DFT results

Within PBE+U, EuFe2Co2Ge2 (Pnnm, No. 58) (remark: another spin order may be lower) is found to have a total magnetic moment of 0.67 μB per formula unit.

Within r2SCAN+U+rVV10, CsAg2MoBr8 (P-1, No. 2) is found to have a total magnetic moment of 3.0 μB per formula unit.

Within r²SCAN, AlB2 (P6/mmm) is found to have a total magnetic moment of 0.00 μB per formula unit.

Within r²SCAN, Hf3Zr5Si8O32 (P2, No. 3) is found to have a total magnetic moment of 0.00 μB per formula unit.

C6H10CoN2O8 (C2/c) was studied in r2SCAN+U+rVV10, where its total magnetic moment equals 0.00 μB per formula unit.

USb2O6 (C2/m, No. 12) was studied in PBE, where its total magnetic moment equals 0.00 μB per formula unit.

Be8Sn7GeAs16 (I-4, No. 82) was studied in r2SCANh, where its total magnetic moment equals 0.00 μB per formula unit.

Within r²SCAN, LiPbCl3 (R3c, No. 161) is found to have a total magnetic moment of 0.00 μB per formula unit.

Within r2SCAN+rVV10, SbTe2Se6 (C2/m) is found to have a total magnetic moment of 0.00 μB per formula unit.

AgMo3O4(PO4)3 (P-1, No. 2) was studied in r2SCAN+U, where its total magnetic moment equals 0.00 μB per formula unit.

Within vdW-DF-cx, Fe3CoNi (Cmcm, No. 63) (remark: another spin order may be lower) is found to have a total magnetic moment of 9.58 μB per formula unit.

BaPb2BrF5 (P4/mmm) was studied in r2SCAN+rVV10, where its total magnetic moment equals 0.00 μB per formula unit.

HoAgS2 (P43212, No. 96) was studied in r2SCANh (remark: 4f moments left out), where its total magnetic moment equals 0.00 μB per formula unit.

Within HSE06+D3, Zr3Pd3Sb4 (I-43d) is found to have a total magnetic moment of 0.00 μB per formula unit.

Fe7Co9 (Pm-3m, No. 221) was studied in r²SCAN, where its total magnetic moment equals 37.52 μB per formula unit.

Within r²SCAN, CaYCo4O7 (C2, No. 5) is found to have a total magnetic moment of 0.00 μB per formula unit.

FeCr2Ti3(PO4)6 (P1, No. 1) was studied in r2SCAN+U, where its total magnetic moment equals 12.00 μB per formula unit.

Within r²SCAN, dicesium chromate (Pnma, No. 62) is found to have a total magnetic moment of 0.00 μB per formula unit.

Within r2SCAN+rVV10, C4N6 (Cmce) is found to have a total magnetic moment of 0.00 μB per formula unit.

Within HSE06, NaBiTiReO6 (R3, No. 146) is found to have a total magnetic moment of 0.00 μB per formula unit.

Within r²SCAN, Sm2YAu3Sb4 (R-3m, No. 166) (remark: 4f moments left out) is found to have a total magnetic moment of 0.00 μB per formula unit.

Mg6VO8 (Fm-3m) was studied in r²SCAN, where its total magnetic moment equals 0.00 μB per formula unit.

CsVSSe2 (P-1, No. 2) was studied in vdW-DF2 (remark: other calculations of this phase find no net moment), where its total magnetic moment equals 0.97 μB per formula unit.

Ba6Sr20MgO26 (Cm, No. 8) was studied in r²SCAN, where its total magnetic moment equals 0.00 μB per formula unit.

Within r²SCAN, Ag3Sb4O13 (R3m, No. 160) (remark: the magnetic order is undecided) is found to have a total magnetic moment of 0.00 μB per formula unit.

Within r2SCAN+U, Sr2NiUO6 (P21/c, No. 14) is found to have a total magnetic moment of 0.00 μB per formula unit.

Within r2SCAN+rVV10, Al2(CN2)3 (R-3c) is found to have a total magnetic moment of 0.00 μB per formula unit.

V3Mn4Ga (Pmmm, No. 47) was studied in rVV10 (remark: doubtful), where its total magnetic moment equals 1.80 μB per formula unit.

Within HSE06, MnZrO3 (R3c) is found to have a total magnetic moment of 0.00 μB per formula unit.

Re5CN (P-3m1, No. 164) was studied in r²SCAN, where its total magnetic moment equals 0.00 μB per formula unit.

Within r²SCAN, Gd24InGa7O48 (Cm, No. 8) (remark: the magnetic order is undecided) is found to have a total magnetic moment of 0.00 μB per formula unit.

Within r²SCAN, KSnP (P3m1) is found to have a total magnetic moment of 0.00 μB per formula unit.